{"compound": "Pr4Mg4H", "space_group": "P4/mmm", "method": "r2SCAN meta-GGA", "remark": "4f moments left out; the magnetic order is undecided", "net magnetic moment [μB/formula unit]": 0.15}